First-principles data

Task: estimate the r²SCAN + SOC result for C12H12O2S [P1].
Answer: r2SCAN E_g w/ SOC 2.39 eV

Task: estimate the r2SCAN result for monoclinic Na2S2SeZr [C2/m].
Answer: V_zz(Zr) 1.01 ×10²¹ V/m², EFG asymmetry parameter η at the Zr site 0.22, Zr quadrupolar coupling constant C_Q (absolute value) 4.29 MHz, frequency of the uppermost Zr NQR line 1.27 MHz, V_zz(Se) -4.62 ×10²¹ V/m² and EFG asymmetry parameter η at the Se site 0.05

Task: estimate the r²SCAN+rVV10 result for LaOI [P4/nmm] (at 300 K).
Answer: single-grain lattice thermal conductivity κ_l (a axis, 100 nm grain) 5.9 W/m-K, single-grain lattice thermal conductivity κ_l (b axis, 100 nm grain) 5.9 W/m-K and c-axis lattice thermal conductivity of a single 100 nm grain 0.85 W/m-K

Q: What does r2SCAN give for the orthorhombic calcium copper oxide Ca3Cu2O5(001) surface [Immm] (outermost layer O, subsurface Ca, from the bulk band edges)?
A: The conduction band minimum below the vacuum level is 2.59 eV.

Q: What does PBEsol give for a substitutional Pt impurity at the Ru site (Pt_{Ru}) in filled skutterudite BaRu4Sb12 (site fraction 1/8)?
A: The energy of substitution is -1.42 eV.

Q: What does r²SCAN+U give for monoclinic titanium molybdenum fluoride TiMoF6 [C2/m]?
A: The convex hull distance ΔE_hull is 15 meV per atom and the volumetric mass density is 3.40 g/cm^3.

Task: estimate the r²SCAN and PBEsol+U result for monoclinic magnesium manganese selenide MgMn5Se6 [C2/m].
Answer: static k value 24.5

Q: What does r2SCAN give for a neutral S-site vacancy (V_{S}) in cattierite (CoS2) (S-rich)?
A: The formation enthalpy is 1.53 eV.

Task: estimate the r2SCAN result for monoclinic potassium beryllium protactinium sulfide KBePaS4 [P2_1/m].
Answer: nearest-neighbour Be–S distance 2.08 Å, nearest-neighbour Pa–S distance 2.60 Å and nearest-neighbour K–S distance 3.13 Å

Task: estimate the HSE06 + SOC result for p-type carriers in monoclinic bismuth gallium chloride BiGaCl4 [C2/c].
Answer: S at carrier concentration 1e+18 cm⁻³ and T = 600 K 742 μV K⁻¹, S at carrier concentration 1e+19 cm⁻³ and T = 600 K 543 μV K⁻¹, S at carrier concentration 1e+20 cm⁻³ and T = 600 K 346 μV K⁻¹ and S at carrier concentration 1e+21 cm⁻³ and T = 600 K 156 μV K⁻¹

Task: estimate the HSE06 result for orthorhombic vanadium tungsten boride VWB4 [Pmmm] ([100] axis strained uniaxially by -2%).
Answer: DOS within ~0.2 eV of E_F 0.307 states/eV per atom, energy difference ΔE with respect to the unstrained lattice 6.654 meV per atom and uniaxial tensile stress (negative in compression) -12.92 GPa

Q: What does r²SCAN+rVV10 give for hexagonal tin antimonide SnSb [P6_3/mmc]?
A: The total magnetic moment per atom is 0.00 μ_B/atom.

Task: estimate the r2SCAN result for triclinic gold tin antimonide Au8SnSb6 [P-1].
Answer: 5d-projected local density of states at the Fermi level per eV per gold atom 0.089, 5s-projected local density of states at the Fermi level per eV per tin atom 0.078, 5p-projected local density of states at the Fermi level per eV per tin atom 0.42, 5s-projected local density of states at the Fermi level per eV per antimony atom 0.044 and 5p-projected local density of states at the Fermi level per eV per antimony atom 0.41

Task: estimate the HSE06 result for Cr2Ir [Cmcm].
Answer: lowest Γ-point phonon frequency excluding acoustic modes (imaginary reported as negative) 90.23 cm-1

Task: estimate the PBEsol result for tetragonal ordered Sr0.5Ca1.5Zn [P4/mmm].
Answer: ΔE_f -0.13 eV atom⁻¹

Task: estimate the r²SCAN + SOC result for rhombohedral CoPdPt2 intermetallic [R3m].
Answer: MAE density 5.56 MJ/m³, magnetocrystalline anisotropy (MCA) 2.0 meV per magnetic atom, anisotropy field B_a 21 T, κ (magnetic hardness) 4.06, theoretical (BH)_max 84 kJ/m³ and net spin magnetization 0.65 T

Task: estimate the LAK result for delta-Er2S3 [P2_1/m] (remark: 4f levels left out).
Answer: calculated energy gap 2.17 eV
In the lab, it shows a band gap of 2.58 eV (monoclinic, single crystal).

Task: estimate the r2SCAN result for cubic TiCoPtZn intermetallic [F-43m].
Answer: Néel temperature 453 K, mean-field critical temperature 604 K, magnon bandwidth 476 meV and max. magnon speed 83 km/s

Task: estimate the r2SCAN result for Cu9Ga2Ge [P4/mmm].
Answer: product of resistivity and electron mean free path along the least favourable axis 9.32 ×10⁻¹⁶ Ω m²

Task: estimate the r2SCAN result for SrY2Ag2Al7 [R-3m].
Answer: density of electronic states at ε_F 0.41 per eV per atom

Task: estimate the r²SCAN+U result for MgMnSbO6 [P-31c].
Answer: calculated band gap of the insulating spin channel 3.32 eV

Q: What does r²SCAN with HSE06 band edges give for a substitutional F impurity at the O site (F_{O}) in monoclinic silver platinum oxide AgPtO2 [P2/m] (2n site at (0.41, 0.5, 0.77), chemical potentials fixed by the decomposition phases)?
A: The formation energy at the VBM for charge state +1 is 0.95 eV and the formation energy at the VBM for charge state 0 is 2.56 eV.

Task: estimate the PBEsol result for Ca2HgGe [Fm-3m].
Answer: lowest Γ-point phonon frequency excluding acoustic modes (imaginary reported as negative) 67.33 cm-1

Task: estimate the r²SCAN+rVV10 result for monoclinic GeP4Rb4S12 [C2/c].
Answer: stiffness coefficient c46 2.1 GPa